Computed values

Formula; Space group; Method; Volume of the conventional unit cell [Å³]; Number of formula units Z
tetragonal In₂AlNAs₂; I4̄m2; MACE-MPA-0 (machine-learned potential); 267.7; 2